Q: What does PBE+D3 give for α-TeO2?
A: The unit-cell volume is 178.3 Å³ and the number of atoms in the cell is 12.

Q: What does EAM (force field) give for B2 NiAl (space group Pm-3m)?
A: The cell volume is 22.71 Å³ and the number of formula units Z is 1.

Task: estimate the r2SCAN result for Mo6V3Ta (space group P-1).
Answer: unit cell volume 302.2 Å³, number of formula units Z 2 and volume per atom 15.11 Å³

Q: What does r2SCAN give for La6GeBi2 (space group Amm2)?
A: The volume of the conventional unit cell (18 atoms) is 593.8 Å³.

Task: estimate the AM05 result for CsNbO3 (space group P4mm).
Answer: unit-cell volume 89.88 Å³ and number of formula units Z 1

Q: What does r2SCAN+rVV10 give for Nb14C6NTe7Se7 (space group P3)?
A: The unit cell volume (Z = 1) is 646.8 Å³ and the volume per atom is 18.48 Å³.

Task: estimate the r2SCAN result for AlCdAsTe (space group R3m).
Answer: volume of the conventional unit cell (hexagonal axes, 12 atoms) 338.8 Å³

Q: What does SevenNet-0 (machine-learned potential) give for rock-salt CsH?
A: The volume of the unit cell is 264.9 Å³ and the number of atoms in the cell is 8.

Q: What does r2SCAN give for Zn3RhCa2 (space group R-3m)?
A: The unit-cell volume (hexagonal axes, 18 atoms) is 334.3 Å³.

Q: What does r2SCAN give for HgInPd10Se2 (space group I4/mmm)?
A: The cell volume is 465.4 Å³, the number of formula units Z is 2 and the volume per atom is 16.62 Å³.

Q: What does r2SCAN+D3(BJ) give for In2Sb2Se3Te3 (space group C2/m)?
A: The cell volume V is 583.9 Å³ and the number of formula units Z is 2.

Q: What does r2SCAN give for icosahedral boron arsenide (B6As)?
A: The volume of the conventional unit cell (hexagonal axes, 42 atoms) is 387.9 Å³.

Q: What does PBEsol+D3(BJ) give for rock-salt CaSe?
A: The cell volume V (Z = 4) is 196.2 Å³.

Task: estimate the BLYP result for CaCl2-type CaBr2 (space group Pnnm).
Answer: cell volume (Z = 2) 216.5 Å³

Task: estimate the PBEsol result for Bi2NiRuHf2 (space group I-42d).
Answer: volume of the unit cell 491.2 Å³ and number of formula units Z 4

Q: What does PBEsol give for ordered Ta0.5Nb0.5RuCo2 (space group Pmm2)?
A: The unit cell volume is 100.1 Å³ and the number of atoms in the cell is 8.

Task: estimate the SevenNet-l3i5 (machine-learned potential) result for RuScCa2O6 (space group R-3).
Answer: cell volume (hexagonal axes, Z = 3) 371.2 Å³

Q: What does r2SCAN give for In3PdLa2CaGe2 (space group Amm2)?
A: The cell volume V is 440.6 Å³ and the number of atoms in the cell is 18.

Task: estimate the PBEsol result for Pt2PdBa (space group R-3m).
Answer: volume of the conventional unit cell (hexagonal axes, Z = 9) 706.0 Å³

Q: What does vdW-DF-cx give for PtO2 (space group Fm-3m)?
A: The volume of the unit cell (Z = 4) is 125.3 Å³.

Q: What does r2SCAN+D3(BJ) give for GaIn3S4 (space group R3m)?
A: The unit cell volume (hexagonal axes) is 603.2 Å³ and the number of formula units Z is 3.

Q: What does PBEsol give for Al2MnV (space group Imm2)?
A: The conventional cell volume is 100.8 Å³ and the number of formula units Z is 2.

Q: What does PET-MAD-S 1.6 (machine-learned potential) give for AuZnGaAs2 (space group P2/m) (remark: doubtful: it relaxed to a cell whose proportions differ from the given one's by over 8%)?
A: The conventional cell volume is 101.6 Å³, the number of formula units Z is 1 and the volume per atom is 20.32 Å³.

Q: What does r2SCAN give for Ir2NiCo3 (space group P-62m)?
A: The unit cell volume is 72.66 Å³ and the number of atoms in the cell is 6.

Task: estimate the r2SCAN result for Ti3N2 (space group C2/m).
Answer: unit-cell volume 225.6 Å³, number of atoms in the cell 20 and volume per atom 11.28 Å³

Task: estimate the r2SCAN+rVV10 result for NiTiY (space group Pnma).
Answer: cell volume 226.0 Å³ and number of atoms in the cell 12

Task: estimate the PBE+U result for ZrTi2Si3O12 (space group P1).
Answer: volume of the unit cell 309.8 Å³ and number of formula units Z 1

Task: estimate the B3LYP result for ZrAu2 (space group I4/mmm).
Answer: unit cell volume 117.7 Å³ and number of formula units Z 2

Q: What does SCAN give for NbTiCN (space group Cm)?
A: The cell volume (24 atoms) is 251.9 Å³.

Task: estimate the RPBE result for HoB2 (space group P6/mmm).
Answer: unit cell volume (Z = 1) 36.45 Å³ and volume per atom 12.15 Å³

Task: estimate the optPBE-vdW result for CS2 (space group C2/c).
Answer: conventional cell volume (12 atoms) 336.2 Å³

Q: What does PBEsol give for PtCa2O4 (space group Cmmm)?
A: The unit-cell volume (14 atoms) is 199.1 Å³ and the volume per atom is 14.22 Å³.